{"formula": "Al₆GaInSb₈", "sg": "Cm", "xc": "LDA", "remark": "doubtful: it includes the strain energy of another functional's geometry", "ΔE_mix vs. P3m1 InAl₃Sb₄ and P3m1 GaAl₃Sb₄ [meV/atom]": -0.473}